First-principles data

formula, space group, case, method, result
α-SnSe, Pnma, Sn 3d5/2 core level, HSE06 hybrid DFT, E_B referred to the valence-band maximum (VBM) 482.76 eV
Ba2V2O7, P-1, "Ba 3d core level, reference: barium, in space group 229", r2SCAN meta-GGA, E_B referred to the valence-band maximum (VBM) 777.70 eV; core-level shift -2.80 eV; initial-state core-level shift -4.96 eV; core-hole screening contribution to the binding energy shift 2.16 eV
ruthenium sesquisilicide (Ru2Si3), "Pbcn, no. 60", "Si(2p) photoemission peak, reference: silicon, in space group 227", r2SCAN meta-GGA, E_B referred to the valence-band maximum (VBM) 99.33 eV; core-level shift 0.54 eV; initial-state core-level shift 0.63 eV; core-hole screening contribution to the binding energy shift -0.09 eV
chalcopyrite silver indium diselenide, "I-42d, no. 122", Se(3d5/2) photoemission peak, HSE06 hybrid DFT, E_B referred to the valence-band maximum (VBM) 52.83 eV